a search for surface states (r2SCAN) run on tetragonal Be2P2Sr in I4/mmm, #139 finished: calculated surface Eg with a semi-local functional = 0.99 eV